## In2GaAs3 (#119)
r2SCAN+rVV10 results
energy above hull: 21 meV/atom
cohesive energy: 3.28 eV/atom
density: 5.54 g/cm³

## SrCd3Ga2 (#191)
DFT (r2SCAN) results
density: 6.588 g/cm³
mean distance to the nearest neighbour: 2.951 Å
lattice constant a: 6.053 Å
lattice constant c: 4.483 Å
mean distance from the Cd site to its 8 nearest neighbours: 2.934 Å

## K3La3HfS8 (#166)
r2SCAN+rVV10 results
formation energy: -2.11 eV per atom

## (101) LaRh2Si2 surface (#139), Si-terminated, with Rh beneath
DFT (r2SCAN) results
outer atoms move out from slab middle (Si): -0.01 Å

## D019 WCo3 (#194), ε = -3% along [0001], all other strain components zero
BEEF-vdW results
density of states within about 0.2 eV of the Fermi level: 0.604 states/eV per atom
spin polarisation near the Fermi level: -29.11 %
largest spin moment on one atom: 0.379 μB
energy relative to the unstrained cell: 18.92 meV/atom
uniaxial stress, positive in tension: -17.36 GPa

## InGa3Al3Sb7 (#160), Sn-on-Sb substitution (site 6 of 7), 1-in-28 replacement
BEEF-vdW results
theoretical gap between filled and empty levels: 0.000 eV

## AgMgGaTe3 (#8), n-type conduction
r2SCAN + spin-orbit coupling results
remark: The undoped crystal's own electrons and holes change the coefficient by 10 μV/K or more up to 10¹⁸ per cm³ at 600 K and up to 10¹⁹ at 900 K, and the second set's often at heavier doping and lower temperature too. Those values hang on the gap, and on giving electrons and holes the same relaxation time. r2SCAN usually makes a gap too narrow. HSE06 gives these bands a gap of 0.97 eV
highest power factor over relaxation time (with a coefficient of at least 100 microvolt per K, 300 K): 6.8 ×10¹⁰ W/(m K² s)

## Mg2Zn2Se3Te (#8)
DFT (r2SCAN) results
remark: doubtful
hole mass (harmonic mean over directions): 0.334 m_e

## BaPdS2 (Cmcm)
hybrid DFT (HSE06) results
theoretical band gap: 1.50 eV

## MgPdPtGa (#216)
DFT (r2SCAN) results
permittivity at 633 nm (ε1): -8.1
permittivity at 633 nm (ε2): 6.0

## MgGaAlTe4 (#82)
r2SCAN and r2SCAN+rVV10 results
static dielectric constant: 9.5

## (11-20) UFe3B2 surface (#191), UFeB2-terminated, with 2 Fe beneath
DFT (r2SCAN) results
work function: 3.44 eV

## Cs2UO2F4 (#12)
DFT (r2SCAN) results
electron mass (along c): 48 m_e

## Y2Ir5SnSi2 (#127)
DFT (r2SCAN) results
field gradient Vzz (Y): 4.49 ×10²¹ V/m²
field gradient's asymmetry (Y): 0.15
field gradient Vzz (Sn): 3.19 ×10²¹ V/m²
field gradient's asymmetry (Sn): 0.00
field gradient Vzz (Si): -1.58 ×10²¹ V/m²

## CuAuAl2Te4 (I-4)
r2SCAN+rVV10 results
rms displacement at 298 K (Te, c): 0.112 Å
rms displacement at 298 K (Te, perpendicular to c): 0.109 Å

## (100) CaScSe2 surface (#129), t_film = 9.9 Å
hybrid DFT (HSE06) results
work function: 2.70 eV

## Sc2SnTe4 (#12)
r2SCAN + spin-orbit coupling results
remark: The undoped crystal's own electrons and holes change the coefficient by 10 μV/K or more up to 10¹⁹ per cm³ at 300 K, up to 10²⁰ at 600 K and up to 10²⁰ at 900 K, and the second set's often at heavier doping and lower temperature too. Those values, of which some even have their sign reversed, hang on the gap, and on giving electrons and holes the same relaxation time. r2SCAN usually makes a gap too narrow. HSE06 gives these bands a gap of 0.27 eV
undoped Seebeck coefficient (third, 300 K): -31 μV/K
undoped Seebeck coefficient (third, 600 K): -55 μV/K
undoped Seebeck coefficient (third, 900 K): -54 μV/K

## InAl6P4Sb3 (Cm)
r2SCAN+rVV10 results
volume: 24.4 Å³ per atom

## Ni2SbTe2 (#194)
r2SCAN+rVV10 results
shear modulus: 26.1 GPa
Young's modulus: 67.4 GPa
Poisson ratio: 0.29
density: 7.88 g/cm³
hydrostatic bulk modulus: 42.7 GPa
universal anisotropy index: 1.3

## MgRuF6 (#163)
r2SCAN and HSE06 results
highest polar longitudinal frequency: 698 cm-1

## BiSnF5 (#15)
DFT (r2SCAN) results
nearest neighbours (Sn–F): 2.11 Å
nearest neighbours (Bi–F): 2.24 Å

## AuLi2PSe4 (#121)
DFT (r2SCAN) results
hole mass (harmonic mean over directions): 0.981 m_e
highest zone-centre vibration of the computed cell: 416.4 cm⁻¹

## YZr2In (#63)
DFT (r2SCAN) results
electrons per atom (filled shells, Y 4d): 1.8
band centre from the Fermi level (filled shells, Y 4d): -1.28 eV
electrons per atom (filled shells, Zr 4d): 3.0
band centre from the Fermi level (filled shells, Zr 4d): -1.20 eV
electrons per atom (filled shells, In 5s): 1.2
band centre from the Fermi level (filled shells, In 5s): -5.52 eV

## ordered Sc0.5Al0.5N (#166), (0001)-plane biaxial strain: +3%
DFT (r2SCAN) results
lattice constant a: 3.123 Å
lattice constant c: 29.41 Å
density: 4.009 g/cm³
mean distance to the nearest neighbour: 2.165 Å
shortest distance from Al to its first shell of neighbours: 2.121 Å
longest distance from Al to its first shell of neighbours: 2.140 Å

## Ba6N2Te3 (#167)
r2SCAN+rVV10 results
formation energy: -1.52 eV per atom

## Cu2HfTe2Se (C2/m), at 300 K
DFT (r2SCAN) results
frequency below which heat is carried in 100 nm grains (50%): 37 cm-1
frequency below which heat is carried in 100 nm grains (90%): 77 cm-1

## SrGe4O9 (#150)
DFT (r2SCAN) results
thermal expansion at 300 K (a): 6.8 ppm/K
thermal expansion at 300 K (b): 6.8 ppm/K
thermal expansion at 300 K (c): 4.7 ppm/K

## (01-12) shandite-type Ni3Tl2S2 surface, NiTl2-terminated, with S beneath and, on the other side, S-terminated, with 2 Ni beneath
DFT (r2SCAN) results
mean surface energy: 0.74 J/m²
mean tensile surface stress averaged over directions: 0.8 N/m

## Zr2TiN2 (#12)
a learned potential, at 300 K with vibrations, on a structure that the potential relaxed and DFT didn't results
volume at 300 K with vibrations by a learned potential: 13.41 Å³ per atom

## PbSiSe3 (#12)
r2SCAN+rVV10 results
volume: 27.6 Å³ per atom

## Heusler Co2ZrSn (Fm-3m), double counting: fixed, bands: r2scan, kelvin: 600
r2SCAN+DMFT at 600 K with a fixed double counting, paramagnetic results
paramagnet's gap by DMFT: 0.0 eV
paramagnet's largest lasting local moment along one axis by DMFT: 0.53 μB
largest instantaneous local moment along one axis by DMFT: 1.42 μB

## C10H11F3O2S (#4)
r2SCAN+rVV10 shifted to the HSE06 gap results
refractive index at 589 nm (along b): 1.65
refractive index at 589 nm (at 51° from c): 1.70
refractive index at 589 nm (at 39° from a): 1.78